Calculated properties

With a learned potential, we obtain for orthorhombic niobium molybdenum telluride Nb5MoTe4 [Cmmm, #65] (pair: Mo Nb) a ML-potential energy change for the most favourable interchange of two atoms (ML-relaxed cells, not DFT-relaxed) of -0.03 eV and a machine-learned potential energy difference, lowest competing ordering minus the given structure, in cells relaxed by that potential and not by DFT (smallest cells, or any size if clearly below that structure) of -1 meV atom⁻¹. Calculations on HfPdIn2 [P4/mmm] with r²SCAN yield an elastic constant C11 of 172 GPa, an elastic constant C12 of 86.0 GPa, an elastic constant C13 of 102 GPa, an elastic constant C33 of 149 GPa, an elastic constant C44 of 75.6 GPa and an elastic constant C66 of 55.6 GPa. With r2SCAN+rVV10, we obtain for triclinic C13H17BO3 [P-1, #2] an elastic constant C11 of 16.1 GPa, an elastic constant C12 of 2.0 GPa, an elastic constant C13 of 4.4 GPa, an elastic constant C22 of 20.3 GPa, an elastic constant C23 of 7.9 GPa and an elastic constant C33 of 13.5 GPa. Calculations on the monoclinic K3TeSeSCl (012) surface [Pm, #6] with r2SCAN+rVV10 yield a surface energy per unit area of 0.30 J/m².